First-principles data

Ti5Al2Sn [I4/mmm] by r2SCAN -> unscreened Drude plasma frequency ħω_p 2.74 eV, lowest unscreened intraband plasma energy over electric-field directions 2.21 eV, lowest plasmon energy 16.86 eV, localised surface plasmon Q factor (−ε_1/ε_2) for 633 nm light 0.08, solar absorptance at zero transmittance 42 %, T_lum (film thickness 10 nm) 25 %
MgAgZn2 [I-4m2] by r2SCAN -> unscreened Drude plasma frequency ħω_p 7.73 eV, lowest unscreened intraband plasma energy over electric-field directions 7.59 eV, lowest plasmon energy 10.74 eV, localised surface plasmon Q factor (−ε_1/ε_2) for 633 nm light 0.90, solar absorptance at zero transmittance 20 %, T_lum (film thickness 10 nm) 17 %
CuAg4Zn5 [P4/mmm] by r2SCAN -> unscreened Drude plasma frequency ħω_p 9.00 eV, lowest unscreened intraband plasma energy over electric-field directions 8.57 eV, lowest plasmon energy 10.54 eV, localised surface plasmon Q factor (−ε_1/ε_2) for 633 nm light 1.9, solar absorptance at zero transmittance 17 %, T_lum (film thickness 10 nm) 38 %
B4C3Co4Y3 [I4/mmm] by r2SCAN -> unscreened Drude plasma frequency ħω_p 3.34 eV, lowest unscreened intraband plasma energy over electric-field directions 1.87 eV, lowest plasmon energy 18.48 eV, solar absorptance at zero transmittance 46 %, T_lum (film thickness 10 nm) 26 %, width of the hyperbolic region 0.00 eV
Mg2SiSr [P4/nmm] by r2SCAN -> unscreened Drude plasma frequency ħω_p 2.97 eV, lowest unscreened intraband plasma energy over electric-field directions 0.83 eV, lowest plasmon energy 11.84 eV, interband threshold energy E_ib 0.35 eV, solar absorptance at zero transmittance 49 %, T_lum (film thickness 10 nm) 16 %
Au7Ca2Ge [P-4m2] by r2SCAN -> unscreened Drude plasma frequency ħω_p 4.22 eV, lowest unscreened intraband plasma energy over electric-field directions 4.04 eV, lowest plasmon energy 9.97 eV, localised surface plasmon Q factor (−ε_1/ε_2) for 633 nm light 0.81, solar absorptance at zero transmittance 34 %, T_lum (film thickness 10 nm) 39 %
Mg4ScZr [Pmmm] by r2SCAN -> unscreened Drude plasma frequency ħω_p 3.58 eV, lowest unscreened intraband plasma energy over electric-field directions 2.65 eV, lowest plasmon energy 12.82 eV, localised surface plasmon Q factor (−ε_1/ε_2) for 633 nm light 0.77, solar absorptance at zero transmittance 35 %, T_lum (film thickness 10 nm) 34 %
Mo7Sc6 [R-3m] by r2SCAN -> unscreened Drude plasma frequency ħω_p 4.10 eV, lowest unscreened intraband plasma energy over electric-field directions 2.55 eV, lowest plasmon energy 10.77 eV, localised surface plasmon Q factor (−ε_1/ε_2) for 633 nm light 0.27, solar absorptance at zero transmittance 33 %, T_lum (film thickness 10 nm) 20 %
CaAg8Al4 [I4/mmm] by r2SCAN -> unscreened Drude plasma frequency ħω_p 4.83 eV, lowest unscreened intraband plasma energy over electric-field directions 4.62 eV, lowest plasmon energy 7.79 eV, localised surface plasmon Q factor (−ε_1/ε_2) for 633 nm light 0.77, solar absorptance at zero transmittance 29 %, T_lum (film thickness 10 nm) 26 %
Co4CuS8 [F-43m] by r2SCAN -> unscreened Drude plasma frequency ħω_p 2.30 eV, lowest plasmon energy 21.83 eV, solar absorptance at zero transmittance 56 %, T_lum (film thickness 10 nm) 33 %, average interband ε₂ between 800 and 2500 nm 18
Ni8P2Si [Immm] by r2SCAN -> unscreened Drude plasma frequency ħω_p 3.29 eV, lowest unscreened intraband plasma energy over electric-field directions 2.65 eV, lowest plasmon energy 20.61 eV, localised surface plasmon Q factor (−ε_1/ε_2) for 633 nm light 0.42, solar absorptance at zero transmittance 40 %, T_lum (film thickness 10 nm) 28 %
AuGaLa [C2/m] by r2SCAN -> unscreened Drude plasma frequency ħω_p 3.52 eV, lowest unscreened intraband plasma energy over electric-field directions 2.99 eV, lowest plasmon energy 12.46 eV, localised surface plasmon Q factor (−ε_1/ε_2) for 633 nm light 0.08, solar absorptance at zero transmittance 44 %, T_lum (film thickness 10 nm) 28 %